1. USb₂O₆ (space group C2/m): r²SCAN+D4 energy cost of exfoliation per unit area (ΔE_exf) 32.4 meV Å⁻²
2. GdAt₂Cl (space group C2/m): r²SCAN+rVV10 energy cost of exfoliation per unit area (ΔE_exf) 9.4 meV Å⁻², layer exfoliation energy (ΔE_exf) 57 meV per atom, interlayer binding energy for an energetically more favourable stacking 9.9 meV Å⁻², single-layer ionization energy (IE) 6.42 eV